DFT results

Fe3Co4Pd3 (P3m1) was studied in PBEsol, where its density of electronic states g(E) within roughly 0.2 eV on either side of the Fermi level equals 1.039 states/eV per atom, its spin polarization ratio near the Fermi energy equals -65.80 % and its largest local magnetic moment (spin contribution) equals 2.715 Bohr magnetons.
BaZnSb2 (P4/nmm) (under biaxial strain of +2.4% in the (001) plane, other dimensions fixed) was studied in rev-vdW-DF2 (remark: doubtful), where its density of electronic states g(E) within roughly 0.2 eV on either side of the Fermi level equals 0.169 states/eV per atom.
PtAg3 (P4/mmm) was studied in WC, where its density of electronic states g(E) within roughly 0.2 eV on either side of the Fermi level equals 0.401 states/eV per atom and its mean carrier speed at the Fermi energy equals 7.860 10⁵ m/s.
Within SOGGA11, CeRhIn (P-62m) (under biaxial strain of +1.5% in the (0001) plane, other dimensions fixed) is found to have a density of electronic states g(E) within roughly 0.2 eV on either side of the Fermi level of 1.571 states/eV per atom, an energy relative to the unstrained structure of 4.350 meV/atom and a mean in-plane normal stress in the tension-positive convention of 2.777 GPa.
Within LDA, BaZnInGa2 (Imm2) is found to have a density of electronic states g(E) within roughly 0.2 eV on either side of the Fermi level of 0.383 states/eV per atom.
Within r²SCAN, SrAg3Al2 (P6/mmm) (under uniaxial strain of +1.5% in the [0001] direction) is found to have a density of electronic states g(E) within roughly 0.2 eV on either side of the Fermi level of 0.439 states/eV per atom, an energy relative to the unstrained structure of 1.333 meV/atom and a uniaxial stress (tension positive) of 1.354 GPa.
LaNiZn4 (P-6m2) was studied in SCAN, where its density of electronic states g(E) within roughly 0.2 eV on either side of the Fermi level equals 0.575 states/eV per atom.
WRuCu (I4mm) was studied in r²SCAN+SOC, where its density of electronic states g(E) within roughly 0.2 eV on either side of the Fermi level equals 0.878 states/eV per atom.